First-principles data

| Crystal | Symmetry | Functional | Result |
|---|---|---|---|
| Rh4InS8 | F-43m | r²SCAN | interband imaginary permittivity ε″ at 3 eV 12; interband imaginary permittivity ε″ at 5 eV 6.1 |
| Fe2Ni2Cu | C2/m | r²SCAN | interband imaginary permittivity ε″ at 0.5 eV 53; interband imaginary permittivity ε″ at 0.75 eV 29; interband imaginary permittivity ε″ at 1 eV 24; interband imaginary permittivity ε″ at 1.25 eV 20; interband imaginary permittivity ε″ at 1.5 eV 21; interband imaginary permittivity ε″ at 2 eV 21 |
| EuLiAsS3 | P21/c | r²SCAN | interband imaginary permittivity ε″ at 3 eV 3.4; interband imaginary permittivity ε″ at 5 eV 6.2 |
| CuIrZrHf | F-43m | r²SCAN | interband imaginary permittivity ε″ at 0.5 eV 80; interband imaginary permittivity ε″ at 0.75 eV 45; interband imaginary permittivity ε″ at 1 eV 37; interband imaginary permittivity ε″ at 1.25 eV 26; interband imaginary permittivity ε″ at 1.5 eV 22; interband imaginary permittivity ε″ at 2 eV 10 |
| Fe7Cr | Fm-3m | r²SCAN | interband imaginary permittivity ε″ at 0.5 eV 94; interband imaginary permittivity ε″ at 0.75 eV 100; interband imaginary permittivity ε″ at 1 eV 79; interband imaginary permittivity ε″ at 1.25 eV 33; interband imaginary permittivity ε″ at 1.5 eV 24; interband imaginary permittivity ε″ at 2 eV 21 |
| ordered Rb0.5K0.5InPb | P4mm | r²SCAN | interband imaginary permittivity ε″ at 3 eV 14; interband imaginary permittivity ε″ at 5 eV 2.7 |
| InZr3N | Pmmm | r²SCAN | interband imaginary permittivity ε″ at 0.5 eV 37; interband imaginary permittivity ε″ at 0.75 eV 36; interband imaginary permittivity ε″ at 1 eV 29; interband imaginary permittivity ε″ at 1.25 eV 28; interband imaginary permittivity ε″ at 1.5 eV 23; interband imaginary permittivity ε″ at 2 eV 20 |
| AlZnAg | P3m1 | r²SCAN | interband imaginary permittivity ε″ at 3 eV 11; interband imaginary permittivity ε″ at 5 eV 2.7 |